DFT results

[r2SCAN+rVV10] GaTiSe3 (P21/m): unsigned quadrupole coupling constant (QCC) of Ti = 9.36 MHz, highest zero-field quadrupole resonance frequency of the Ti nuclei = 1.83 MHz
[r2SCAN] Ta2PdPt9 (P4/mmm): unsigned quadrupole coupling constant (QCC) of Pd = 43.5 MHz, highest zero-field quadrupole resonance frequency of the Pd nuclei = 13.0 MHz
[r2SCAN+rVV10] BaSc2Bi2S (P4/mmm): unsigned quadrupole coupling constant (QCC) of Sc = 27.6 MHz, highest zero-field quadrupole resonance frequency of the Sc nuclei = 5.35 MHz, EFG tensor eigenvalue Vzz for Bi = 35.7 ×10²¹ V/m², asymmetry parameter η of the Bi EFG tensor = 0.00, unsigned quadrupole coupling constant (QCC) of Bi = 364 MHz, highest zero-field quadrupole resonance frequency of the Bi nuclei = 60.7 MHz
[r2SCAN] ScV₆Sn₄ (R3̄m, No. 166): unsigned quadrupole coupling constant (QCC) of V = 6.10 MHz, highest zero-field quadrupole resonance frequency of the V nuclei = 1.30 MHz
[r2SCAN] Nb4Ni2N (Fd-3m): unsigned quadrupole coupling constant (QCC) of N = 0.138 MHz, highest zero-field quadrupole resonance frequency of the N nuclei = 0.104 MHz
[r2SCAN] SrCuAu₄Sn₂ (R3̄m, No. 166): unsigned quadrupole coupling constant (QCC) of Cu = 7.40 MHz, highest zero-field quadrupole resonance frequency of the Cu nuclei = 3.70 MHz, EFG tensor eigenvalue Vzz for Sn = 3.73 ×10²¹ V/m², asymmetry parameter η of the Sn EFG tensor = 0.00
[r2SCAN] ZrRuGa2 (P21/m): unsigned quadrupole coupling constant (QCC) of Ru = 56.4 MHz, highest zero-field quadrupole resonance frequency of the Ru nuclei = 15.8 MHz, EFG tensor eigenvalue Vzz for Ga = 5.38 ×10²¹ V/m², asymmetry parameter η of the Ga EFG tensor = 0.85, unsigned quadrupole coupling constant (QCC) of Ga = 22.3 MHz, highest zero-field quadrupole resonance frequency of the Ga nuclei = 12.4 MHz
[r2SCAN] PdPtCuAu (P4mm, No. 99): unsigned quadrupole coupling constant (QCC) of Cu = 1.99 MHz, highest zero-field quadrupole resonance frequency of the Cu nuclei = 0.995 MHz
[r2SCAN] LaPdPtGa (P6̄m2, No. 187): unsigned quadrupole coupling constant (QCC) of Ga = 39.8 MHz, highest zero-field quadrupole resonance frequency of the Ga nuclei = 19.9 MHz
[r2SCAN+rVV10] Ba₂IrInN (P4/mmm, No. 123): unsigned quadrupole coupling constant (QCC) of In = 22.5 MHz, highest zero-field quadrupole resonance frequency of the In nuclei = 3.74 MHz, EFG tensor eigenvalue Vzz for N = -5.30 ×10²¹ V/m², unsigned quadrupole coupling constant (QCC) of N = 2.62 MHz, highest zero-field quadrupole resonance frequency of the N nuclei = 1.97 MHz
[r2SCAN] Sc₃Zn₂Al₂ (C2/m, No. 12): unsigned quadrupole coupling constant (QCC) of Al = 3.48 MHz, highest zero-field quadrupole resonance frequency of the Al nuclei = 1.00 MHz
[r2SCAN+rVV10] K₂NaScBi₂ (Ibam, No. 72): unsigned quadrupole coupling constant (QCC) of Na = 1.86 MHz, highest zero-field quadrupole resonance frequency of the Na nuclei = 0.995 MHz, EFG tensor eigenvalue Vzz for Sc = -1.78 ×10²¹ V/m², asymmetry parameter η of the Sc EFG tensor = 0.04, unsigned quadrupole coupling constant (QCC) of Sc = 9.49 MHz, highest zero-field quadrupole resonance frequency of the Sc nuclei = 2.03 MHz
[r2SCAN+rVV10] Ba3La3YTe8 (R-3m): unsigned quadrupole coupling constant (QCC) of La = 6.56 MHz, highest zero-field quadrupole resonance frequency of the La nuclei = 1.38 MHz, EFG tensor eigenvalue Vzz for Y = 0.05 ×10²¹ V/m², asymmetry parameter η of the Y EFG tensor = 0.00
[r2SCAN+U] Ac₂CoMnO₆ (Fm3̄m, No. 225): unsigned quadrupole coupling constant (QCC) of O = 4.37 MHz, highest zero-field quadrupole resonance frequency of the O nuclei = 1.31 MHz
[r2SCAN+rVV10] CsK₂Pt₃P₂ (R3̄m, No. 166): unsigned quadrupole coupling constant (QCC) of K = 1.14 MHz, highest zero-field quadrupole resonance frequency of the K nuclei = 0.570 MHz, EFG tensor eigenvalue Vzz for P = -1.13 ×10²¹ V/m², asymmetry parameter η of the P EFG tensor = 0.00
[r2SCAN+U] NaMoSi2O6 (C2/c): unsigned quadrupole coupling constant (QCC) of Mo = 7.71 MHz, highest zero-field quadrupole resonance frequency of the Mo nuclei = 2.31 MHz, EFG tensor eigenvalue Vzz for Si = -4.63 ×10²¹ V/m², asymmetry parameter η of the Si EFG tensor = 0.75